compound  space group  theory  result
Ti3Sc4O12  P-1  DFT (r2SCAN)  Fröhlich coupling constant α for electrons 6.54; mean polar LO phonon energy 82 meV
GeS2O6  P21/c  DFT (r2SCAN)  Fröhlich coupling constant α for electrons 2.06; electron polaron binding energy E_p 162 meV; electron polaron effective mass 0.96 m₀; hole–LO-phonon Fröhlich coupling α_h 7.33; mean polar LO phonon energy 77 meV
zircon-type thulium phosphate  -  DFT (r2SCAN)  Fröhlich coupling constant α for electrons 2.15; electron polaron binding energy E_p 149 meV; electron polaron effective mass 0.77 m₀; hole–LO-phonon Fröhlich coupling α_h 5.44; binding energy of the hole polaron 405 meV; mean polar LO phonon energy 68 meV
silica  I-42d  DFT (r2SCAN)  Fröhlich coupling constant α for electrons 1.75; electron polaron binding energy E_p 186 meV; electron polaron effective mass 0.77 m₀; hole–LO-phonon Fröhlich coupling α_h 4.78; mean polar LO phonon energy 104 meV